DFT results

With DFT-r2SCAN, we obtain for W2Fe6C (Cmmm) a unit cell volume of 216.7 Å³, a number of formula units Z of 2 and a volume per atom of 12.04 Å³.

Calculations on Pt3SSe5 (P3m1) with optPBE-vdW yield a unit cell volume (Z = 1) of 198.3 Å³.

Calculations on RbCrF$_{6}$ (No. 148) with PET-OMat-S (machine-learned potential) yield a unit cell volume (hexagonal axes) of 401.2 Å³, a number of atoms in the cell of 24 and a volume per atom of 16.72 Å³.

Calculations on HfCoSi (P4/nmm) with r²SCAN+rVV10 yield a unit cell volume (Z = 2) of 86.13 Å³ and a volume per atom of 14.36 Å³.

Calculations on Ca$_{2}$Si (No. 225) with DFT-PBE yield a cell volume V (12 atoms) of 368.6 Å³.

With r²SCAN+rVV10, we obtain for InICl$_{2}$ (No. 2) a unit cell volume of 252.5 Å³ and a number of formula units Z of 2.

Calculations on Li2Pt (P63/mmc) with PET-OMat-S (machine-learned potential) yield a conventional cell volume (Z = 2) of 82.44 Å³.

With DFT-HSE06, we obtain for La$_{2}$Mn$_{2}$O$_{3}$S$_{2}$ (No. 139) a volume of the conventional unit cell (18 atoms) of 305.5 Å³.

Calculations on Cs6Ta3Ni3Zn4As10 (P-4m2) with r²SCAN+rVV10 yield a cell volume of 701.0 Å³ and a number of atoms in the cell of 26.

Calculations on LiScTe2 (R-3m) with DFT-r2SCAN yield a conventional cell volume (hexagonal axes, 12 atoms) of 314.8 Å³ and a volume per atom of 26.23 Å³.

Calculations on W$_{3}$VSi$_{4}$ (No. 47) with PET-OMat-S (machine-learned potential) yield a unit cell volume of 113.5 Å³, a number of atoms in the cell of 8 and a volume per atom of 14.19 Å³.

With DFT-r2SCAN, we obtain for TiAgCuAl (No. 216) a unit cell volume (Z = 4) of 239.9 Å³.

Calculations on MgCdTe$_{2}$ (No. 122) with PET-OMAD-S (machine-learned potential) yield a unit cell volume of 540.3 Å³ and a number of atoms in the cell of 16.

Calculations on Hf3Ag4 (I4/mmm) with DFT-r2SCAN yield a cell volume V (14 atoms) of 264.9 Å³.

Calculations on SnZrSi$_{2}$O$_{8}$ (No. 119) with rigid-ion Morse (force field) yield a unit cell volume of 260.4 Å³, a number of formula units Z of 2 and a volume per atom of 10.85 Å³.

With r²SCAN+D3(BJ), we obtain for NdOBr (No. 129) (remark: doubtful: the cells may be in different spin or electronic states, so their differences needn't come from the stated change) a unit-cell volume (6 atoms) of 121.2 Å³.